DFT results

Compound	Method	Remark	Static ε$_{zz}$ of the film (z along the normal)
SrF$_2$(110) [Fm-3m] on top of TiAl(110) [P4/mmm]	r²SCAN+rVV10	this method missed its lab check	6.44
ZnGa$_2$O$_4$(110) [Fd-3m] on top of NiAl(110) [Pm-3m]	r²SCAN+rVV10	this method missed its lab check	10.5
La$_2$Hf$_2$O$_7$(110) [Fd-3m] on top of Ir(110) [Fm-3m]	r²SCAN+rVV10	this method missed its lab check	25.0
R-3c Ga2O3(0001) on Im-3m W(111)	r²SCAN+rVV10	this method missed its lab check	17.9